NaBaIF2 [P4mm] by r2SCAN+rVV10 -> unit-cell volume 135.2 Å³, number of formula units Z 1, volume per atom 27.03 Å³
PaTc2Sb [Fm-3m] by r2SCAN -> unit-cell volume 299.5 Å³, number of atoms in the cell 16
Pb2As3O6Br [P21/m] by r2SCAN+rVV10 -> unit-cell volume (Z = 2) 443.8 Å³
RuCuAl2 [P4/mmm] by PBEsol -> unit-cell volume (Z = 1) 51.93 Å³
Ti4C2ON [P2/m] by r2SCAN -> unit-cell volume (Z = 1) 79.04 Å³, volume per atom 9.880 Å³
CdMg3SeTe3 [Amm2] by HSE03 -> unit-cell volume (16 atoms) 517.3 Å³
MnRu3B2C2 [P-6m2] by LDA -> unit-cell volume 73.78 Å³, number of formula units Z 1
Br [Cmce] by r2SCAN+D3(BJ) -> unit-cell volume (8 atoms) 249.2 Å³, volume per atom 31.14 Å³